Simulation summary

tetragonal Eu3Mg4Y (space group P4/mmm) was studied in r2SCAN meta-GGA, where its unit cell volume equals 250.6 Å³ and its number of atoms in the cell equals 8.

Within r2SCAN meta-GGA, tetragonal GeTi2 (space group I4/mcm) is found to have a cell volume V of 194.1 Å³ and a number of formula units Z of 4.